Computed values

crystal	space group	system	theory	remark	result
Ni2Si3	P63/mmc	-	r²SCAN	-	bulk modulus K 173 GPa
C20H28CuN10O8	P-1	-	r2SCAN+rVV10	-	opposite-spin valence band edge below the VBM 0.29 eV; opposite-spin conduction band edge above the CBM 1.57 eV
LaI2F	R3m	-	r2SCAN+rVV10 shifted to the HSE06 gap	-	refractive index n (λ → ∞) 2.08; ε_inf 4.33; n(589 nm) 2.16; zero-frequency electronic birefringence Δn(0) 0.058; Δn at 589 nm 0.065; Abbe's number 19
GaLi2BS4	I-4	-	a calculation of effective masses (r2SCAN on HSE06's structure, without spin-orbit coupling)	-	splitting between the spin-up and spin-down conduction band minima 0.00 eV; vertical energy gap from the conduction band edge to the next band up 0.83 eV; smallest energy separation to the next band among states near the valence band maximum 0.25 eV; hole effective mass in the lightest direction 0.60 mₑ; largest principal effective mass of holes 0.97 mₑ; absolute VBM offset between spin channels 0.00 eV
cubic ceria	-	O monovacancy	r²SCAN	a lower state of v_O(+1) may be missing	(2+/+) thermodynamic transition level above the valence band edge 2.13 eV
Mn3GeO6	R3	-	HSE06	-	theoretical smallest direct gap 2.78 eV; density 5.37 g/cc; signed distance to the hull of all other phases (positive above) 57 meV per atom
LiBTe2	I-42d	-	HSE06	-	theoretical electronic band gap 1.88 eV
ThCdK2Te2S2	P2/m	-	EV93	-	average ε_∞ 5.280; directionally averaged long-wavelength refractive index 2.298